## Ca2SiB2O7 [P-42_1m], Ho substituting for Ca, at the chemical potential limit most favorable to the defect
r2SCAN with HSE06 band edges results
remark: further charges may be stable
formation energy with Fermi level at valence band top (charge +1): -3.84 eV
formation energy with Fermi level at valence band top (charge -1): 8.69 eV

## TaPd [P4/nmm], W substituting for Ta, 1/16 substitution
PET-OMat-S (machine-learned potential) results
substitution energy: 0.98 eV

## Cd2ZnSeTe2 [P3m1], Sb substituting for Se (next to 3 Cd and 1 Zn), 1/6 substitution
GGA-PBEsol results
remark: doubtful: the moment doesn't fit the electron count, so bands are partly filled on this k-mesh
net spin moment of the cell: 0.512 μB
largest spin moment on one atom: 0.064 μB

## CoMn2TiO6 [R3], at a temperature of 300 K
r2SCAN+U results
cubic forces at classical thermal displacements percent of harmonic: 15
four phonon percent of heat carrying phonons scattering: 5
tunnelling percent of conductivity: 5

## Ba3CaGe2O8 [P-3m1], electrons
HSE06+SOC results
Seebeck coefficient at 300 K (doping 1e+18 per cm³): -375 μV/K
Seebeck coefficient at 300 K (doping 1e+19 per cm³): -187 μV/K
Seebeck coefficient at 300 K (doping 1e+20 per cm³): -56 μV/K

## Rb2MoO2F4 [Ama2], Rb vacancy, crystallographic site 4b, atomic coordinates (0.25, 0.05, 0)
r2SCAN with HSE06 band edges results
remark: further charges may be stable
emission width at 300 K (electron capture at charge 0): 0.80 eV

## YSc2Pd4Al [R-3m]
r²SCAN results
states at the Fermi level per eV per atom of its element (Y 4d): 0.71
states at the Fermi level per eV per atom of its element (Sc 3d): 0.83
states at the Fermi level per eV per atom of its element (Pd 4d): 0.15
states at the Fermi level per eV per atom of its element (Al 3p): 0.46

## Y6Ge3TeSe2 [C2/m]
r2SCAN+rVV10 results
states at the Fermi level per eV per atom of its element (Y 4d): 0.15
states at the Fermi level per eV per atom of its element (Ge 4s): 0.00
states at the Fermi level per eV per atom of its element (Ge 4p): 0.15
states at the Fermi level per eV per atom of its element (Te 5s): 0.001
states at the Fermi level per eV per atom of its element (Te 5p): 0.052
states at the Fermi level per eV per atom of its element (Se 4p): 0.040